DFT results

## Ir2Cl3Br3 (Pm)
DFT-LDA results
unit-cell volume (16 atoms): 383.9 Å³
volume per atom: 23.99 Å³